First-principles data

We ran PET-OMat-S (machine-learned potential) on hexagonal Ni$_3$Pd$_3$GeSi$_2$ (P$\bar{6}$, no. 174) and found that its conventional cell volume is 117.6 Å³ and its number of atoms in the cell is 9. We ran PBE on monoclinic Al$_6$AuPtLa$_2$ (Cm, no. 8) and found that its unit cell volume (20 atoms) is 416.6 Å³ and its volume per atom is 20.83 Å³. We ran vdW-DF on trigonal VSe$_2$ (P$\bar{3}$m1, no. 164) and found that its cell volume (3 atoms) is 69.44 Å³ and its volume per atom is 23.15 Å³. We ran r²SCAN+rVV10 on orthorhombic PdKCsSe$_2$ (Pmmn, no. 59) and found that its volume of the unit cell is 289.6 Å³ and its number of atoms in the cell is 10. When hexagonal SnAl$_3$RuNi$_4$La$_6$ (P$\bar{6}$m2, no. 187) is calculated with r²SCAN, the unit cell volume is 340.8 Å³ and the number of formula units Z is 1. When Pb2Pd2O7 (Fd-3m) is calculated with r²SCAN, the volume of the conventional unit cell is 1098 Å³ and the number of atoms in the cell is 88. We ran HSE06 on rhombohedral In$_3$MgBa$_4$ (R$\bar{3}$m, no. 166) and found that its unit-cell volume (hexagonal axes) is 947.5 Å³ and its number of atoms in the cell is 24. When wurtzite AlN (P6$_3$mc, no. 186) is calculated with r²SCAN, the cell volume V (Z = 2) is 41.64 Å³. When tetragonal InCu$_3$Ba (I4mm, no. 107) is calculated with PBEsol, the volume of the unit cell is 207.0 Å³ and the number of atoms in the cell is 10. We ran r²SCAN on tetragonal Co$_3$P (I$\bar{4}$, no. 82) and found that its volume of the unit cell is 340.5 Å³ and its number of atoms in the cell is 32. When wurtzite InSb (P6$_3$mc, no. 186) is calculated with PBEsol, the unit cell volume is 138.0 Å³, the number of atoms in the cell is 4 and the volume per atom is 34.51 Å³. When tetragonal InZn$_2$AgTe$_4$ (I$\bar{4}$2m, no. 121) is calculated with HSE06+D3, the unit cell volume is 477.6 Å³ and the number of formula units Z is 2. When tetragonal GaNiLa$_2$C (P4/mmm, no. 123) is calculated with PET-OMat-S (machine-learned potential), the unit cell volume (5 atoms) is 107.0 Å³ and the volume per atom is 21.41 Å³. We ran PBE+D3(BJ) on rhombohedral ReSTe (R3m, no. 160) and found that its unit cell volume (hexagonal axes, Z = 3) is 180.6 Å³. We ran PET-MAD-S 1.6+D3(BJ) (machine-learned potential) on monoclinic C$_6$H$_{14}$N$_4$O$_6$ (P2$_1$/c, no. 14) and found that its unit cell volume is 511.3 Å³, its number of atoms in the cell is 60 and its volume per atom is 8.521 Å³. When hexagonal SiC (P$\bar{6}$m2, no. 187) is calculated with non-SCC DFTB (tight binding), the unit cell volume (2 atoms) is 23.25 Å³ and the volume per atom is 11.63 Å³.